First-principles data

With r²SCAN, we obtain for tetragonal Ba2SbO4 (space group I4/mmm, No. 139) a second-order elastic constant C11 of 185 GPa, a second-order elastic constant C12 of 55.2 GPa, a second-order elastic constant C13 of 70.8 GPa, a second-order elastic constant C33 of 187 GPa, a second-order elastic constant C44 of 43.6 GPa and a second-order elastic constant C66 of 47.3 GPa.
Calculations on Pu2C3-type yttrium sesquicarbide with HSE06+SOC yield a Seebeck coefficient at zero doping and T = 300 K of -11 μV K⁻¹, a Seebeck coefficient at zero doping and T = 600 K of -7 μV K⁻¹ and a Seebeck coefficient at zero doping and T = 900 K of -11 μV K⁻¹.
With r²SCAN, we obtain for cubic MgCo2Si (space group Fm-3m, No. 225) a calculated VBM–CBM gap of 0.00 eV.
Calculations on tetragonal HfTiN (space group P4/nmm, No. 129) with HSE06 yield an enthalpy of formation of -1.27 eV per atom.